First-principles data

compound, space group, theory, remark, result
ErFe2Si2, I4/mmm, GGA-PBEsol, -, magnetic moment 3.40 μB/formula unit
Li4Pt3, P6/mmm, GGA-PBE, -, magnetic moment per formula unit 0.00 μB
VMo2NiB3, Cmcm, r2SCAN+rVV10, -, total spin moment 0.00 μB per formula unit
orthorhombic CoNi4Ag3, "Cmmm, No. 65", HSE, another spin order may be lower, total spin moment 5.73 μB per formula unit
cubic V6PtZn, "Pm-3, No. 200", r²SCAN, -, net magnetisation 0.00 μB per formula unit
AgInF4, R-3m, r²SCAN, -, net moment per formula unit 0.00 μB
tetragonal RhAu, "P4/mmm, No. 123", r²SCAN, another spin order may be lower, net moment 1.12 μB/formula unit
tetragonal Ti2NbMo2, "I4/mmm, No. 139", r²SCAN, -, total spin moment per formula unit 0.00 μB
tetragonal Ga2SbP, "I-42d, No. 122", r2SCAN+rVV10, -, net magnetisation 0.00 μB per formula unit
Na2ZnGeO4, Pc, r²SCAN, -, magnetic moment 0.00 μB/formula unit
rhombohedral Co9Si, "R-3m, No. 166", r²SCAN, -, total magnetic moment per formula unit 16.27 Bohr magnetons
elpasolite K2NaVF6, -, r2SCAN+U, the magnetic order is undecided, magnetic moment 2.0 μB/formula unit